Simulation summary

## Hf4Co5Zn (space group P4/mmm)
r²SCAN+SOC results
magnetic anisotropy field: 19 T
magnetic hardness parameter: 6.53
bound on the energy product: 10 kJ/m³
spin magnetisation: 0.22 T